DFT results

Calculations on NaLaZr2O6 (space group C2/c) with HSE06 hybrid DFT yield a min. NN distance for Zr of 1.916 Å.